First-principles data

Crystal; Space group; Case; Theory; Result; measured
HfTi2; P-62m; -; PBEsol+DMFT; γ_el 7.365 mJ/(mol K²); -
CuY3O6; P-1; -; DFT (r2SCAN); "vibrational entropy at 50 K 13 J/(mol K); vibrational entropy at 100 K 46 J/(mol K); vibrational entropy at 200 K 127 J/(mol K); vibrational entropy at 298 K 198 J/(mol K); vibrational entropy at 600 K 350 J/(mol K); vibrational entropy at 1000 K 472 J/(mol K)"; -
Al2Pt2Ti; Pmmn; -; DFT (r2SCAN); "E_hull 52 meV/atom; atomisation energy per atom 5.63 eV/atom; total density of states (TDOS) at E_F 0.46 per eV per atom; band value of the electronic specific heat coefficient 5.45 mJ/(mol K²); density 9.83 g/cm3; ΔH_f (incl. SOC) -0.980 eV/atom"; -
Zr2VFe3; P63/mmc; -; PBEsol+DMFT; γ_el 50.160 mJ/(mol K²); -
CuNiMg2; Fm-3m; -; PBEsol+DMFT; γ_el 4.320 mJ/(mol K²); -
VHfGe2; Imm2; -; PBEsol+DMFT; γ_el 11.060 mJ/(mol K²); -
RhRuPuLi; F-43m; -; DFT (r2SCAN); "E_hull 52 meV/atom; atomisation energy per atom 4.42 eV/atom; total density of states (TDOS) at E_F 0.86 per eV per atom; band value of the electronic specific heat coefficient 8.16 mJ/(mol K²); density 12.04 g/cm3; ΔH_f (incl. SOC) -0.328 eV/atom"; -
Hf2YN3; P-3m1; -; PET-MAD corrected by r²SCAN, by thermodynamic integration; "enthalpy of fusion from a DFT-corrected potential 294.6 kJ/mol; volume change on melting (DFT-corrected potential) 26.7 %; melting temperature 2933 K"; -
Pd2Eu3P4; C2/m; -; DFT (r2SCAN); "E_hull 0.0 meV/atom; atomisation energy per atom 4.32 eV/atom; total density of states (TDOS) at E_F 0.72 per eV per atom; band value of the electronic specific heat coefficient 15.39 mJ/(mol K²); density 7.22 g/cm3"; -
RuCo2La8; C2/m; -; DFT (r2SCAN); "E_hull 89 meV/atom; atomisation energy per atom 4.34 eV/atom; total density of states (TDOS) at E_F 0.83 per eV per atom; band value of the electronic specific heat coefficient 21.4 mJ/(mol K²); density 6.38 g/cm3"; -
Ir2NiLa; R-3m; -; DFT (r2SCAN); "E_hull 10 meV/atom; atomisation energy per atom 6.29 eV/atom; total density of states (TDOS) at E_F 0.65 per eV per atom; band value of the electronic specific heat coefficient 6.12 mJ/(mol K²); density 13.94 g/cm3; ΔH_f (incl. SOC) -0.588 eV/atom"; -
Pd4CuIn3; P4/mmm; -; DFT (r2SCAN); "E_hull 38 meV/atom; atomisation energy per atom 3.91 eV/atom; total density of states (TDOS) at E_F 0.31 per eV per atom; band value of the electronic specific heat coefficient 5.92 mJ/(mol K²); density 10.59 g/cm3"; -
MgNi2-type Zn2Nb; -; -; DFT (r2SCAN); "E_hull 0.0 meV/atom; atomisation energy per atom 3.36 eV/atom; total density of states (TDOS) at E_F 0.28 per eV per atom; band value of the electronic specific heat coefficient 1.98 mJ/(mol K²); density 8.40 g/cm3"; -
PtZr3C; Imma; -; DFT (r2SCAN); "E_hull 17 meV/atom; atomisation energy per atom 7.00 eV/atom; total density of states (TDOS) at E_F 0.35 per eV per atom; band value of the electronic specific heat coefficient 4.20 mJ/(mol K²); density 8.87 g/cm3; ΔH_f (incl. SOC) -0.932 eV/atom"; -
PtLa; Cmcm; -; DFT (r2SCAN); "V(300 K) 25.58 Å3/atom; density at 300 K 10.84 g/cm3; B_static 89 GPa; modulus of hydrostatic compression at a temperature of 0 K 88 GPa; modulus of hydrostatic compression at a temperature of 300 K 85 GPa; constant-pressure heat capacity at 300 K 51.2 J/(mol K)"; -
Sn2FeSrGe; I4mm; -; PBEsol+DMFT; γ_el 17.055 mJ/(mol K²); -
Pu3I7Br; P3m1; -; r²SCAN+rVV10; "E_hull 29 meV/atom; atomisation energy per atom 3.54 eV/atom; total density of states (TDOS) at E_F 0.96 per eV per atom; band value of the electronic specific heat coefficient 24.9 mJ/(mol K²); density 5.97 g/cm3"; -
Pd2Si; Fm-3m; -; PBEsol+DMFT; γ_el 4.050 mJ/(mol K²); Pd2Si (P-62m): Sommerfeld coefficient = 1.659 mJ/(mol K²) (low-temperature specific heat)
MgFe4Al8; I4/mmm; -; DFT (r2SCAN); "atomisation energy per atom 4.00 eV/atom; total density of states (TDOS) at E_F 0.42 per eV per atom; band value of the electronic specific heat coefficient 13.0 mJ/(mol K²); density 4.13 g/cm3"; -
PdNiCuSe4; Imma; -; DFT (r2SCAN); "E_hull 0.0 meV/atom; atomisation energy per atom 3.57 eV/atom; total density of states (TDOS) at E_F 0.42 per eV per atom; band value of the electronic specific heat coefficient 6.93 mJ/(mol K²); density 6.66 g/cm3"; -
Na2Te; Fm-3m; -; r²SCAN+rVV10; "isochoric molar heat capacity at 50 K 31.2 J/(mol K); isochoric molar heat capacity at 100 K 56.7 J/(mol K); isochoric molar heat capacity at 200 K 69.6 J/(mol K); isochoric molar heat capacity at 298 K 72.3 J/(mol K); isochoric molar heat capacity at 600 K 74.1 J/(mol K); isochoric molar heat capacity at 1000 K 74.7 J/(mol K)"; heat capacity = 77.3 J/(mol K) (C1 type, 298.15 K)
TaNiB; Pnma; -; PET-OMat, by thermodynamic integration; "melting temperature T_m calculated with a foundation potential 1905 K; latent heat of fusion (universal MLIP) 94.5 kJ/mol; ΔV/V on melting (uMLIP) 6.6 %"; -
Al2Au3Mn; Cmmm; -; DFT (r2SCAN); "E_hull 68 meV/atom; atomisation energy per atom 3.77 eV/atom; total density of states (TDOS) at E_F 0.29 per eV per atom; band value of the electronic specific heat coefficient 4.08 mJ/(mol K²); density 12 g/cm3; ΔH_f (incl. SOC) -0.348 eV/atom"; -
Y2CoNiB2N2; P-4m2; -; PBEsol+DMFT; γ_el 8.472 mJ/(mol K²); -
AuNiFe2; P4mm; -; DFT (r2SCAN); "E_hull 77 meV/atom; atomisation energy per atom 4.33 eV/atom; total density of states (TDOS) at E_F 0.62 per eV per atom; band value of the electronic specific heat coefficient 5.88 mJ/(mol K²); density 11.66 g/cm3; ΔH_f (incl. SOC) 0.007 eV/atom"; -
FeAs4; C2/m; (001) face, 9.3 Å film; PBEsol+DMFT; γ_el 8.090 mJ/(mol K²); -
MnCr2MoB4; Pmm2; -; DFT (r2SCAN); "E_hull 35 meV/atom; atomisation energy per atom 5.50 eV/atom; total density of states (TDOS) at E_F 0.49 per eV per atom; band value of the electronic specific heat coefficient 9.20 mJ/(mol K²); density 6.94 g/cm3"; -
InRuSc2C; P4/mmm; -; DFT (r2SCAN); "E_hull 12 meV/atom; atomisation energy per atom 5.45 eV/atom; total density of states (TDOS) at E_F 0.52 per eV per atom; band value of the electronic specific heat coefficient 6.10 mJ/(mol K²); density 6.35 g/cm3"; -
AlCo2Si3; Pn-3m; -; DFT (r2SCAN); "average linear thermal expansion coefficient at 300 K 8.489 ×10⁻⁶ K⁻¹; macroscopic Grüneisen parameter at 300 K 1.630; heat capacity at 300 K under constant pressure 131.88 J/(mol K); absolute entropy at 298.15 K 128.70 J/(mol K)"; -
ZnMg2Si2; P-1; -; DFT (r2SCAN); "E_hull 111 meV/atom; atomisation energy per atom 2.88 eV/atom; total density of states (TDOS) at E_F 0.18 per eV per atom; band value of the electronic specific heat coefficient 2.05 mJ/(mol K²); density 3.17 g/cm3"; -
Na3AlF6; R3; -; a learned potential, harmonic, on a structure that the potential relaxed and DFT didn't; "ω_upper/ω_lower of the lowest phonon gap (MLIP, 1 if none) 1.06; ZPE (MLIP) 54.7 meV/atom; MLIP vibrational entropy S_vib at 298 K 229 J/(mol K)"; Na3AlF6 (cryolite, monoclinic, P21/c): standard entropy = 238 J/(mol K) (298 K)
NiLuB4; Pbam; -; DFT (r2SCAN); "E_hull 0.0 meV/atom; atomisation energy per atom 6.22 eV/atom; total density of states (TDOS) at E_F 0.29 per eV per atom; band value of the electronic specific heat coefficient 4.14 mJ/(mol K²); density 8.34 g/cm3"; -